First-principles data

* 1T-lithium titanium disulfide: PBE net moment 0.00 μB/formula unit
* CaMgTe2 [No. 122]: r²SCAN+rVV10 net moment 0.00 μB/formula unit
* Be2H2PO3(H2PO2)2(OH) [P1]: PBE net moment 0.00 μB/formula unit
* F6OsRb [No. 166]: PBEsol (remark: other calculations of this phase find no net moment) net moment 3.00 μB/formula unit